Task: estimate the DFT (r2SCAN) result for Al₁₀MgRu₂ in #63.
Answer: (ρλ)_max (worst transport axis) 46.8 ×10⁻¹⁶ Ω m²

Q: What does DFT (r2SCAN) give for CrFeV₂ in #123?
A: The (ρλ)_max (worst transport axis) is 13.7 ×10⁻¹⁶ Ω m² and the spin polarization of the current is -1 %.

Q: What does DFT (r2SCAN) give for HfPTi₂ in #63?
A: The (ρλ)_max (worst transport axis) is 28.2 ×10⁻¹⁶ Ω m².

Task: estimate the DFT (r2SCAN) result for Ge₂ZnZr₂ in #12.
Answer: (ρλ)_max (worst transport axis) 68.7 ×10⁻¹⁶ Ω m²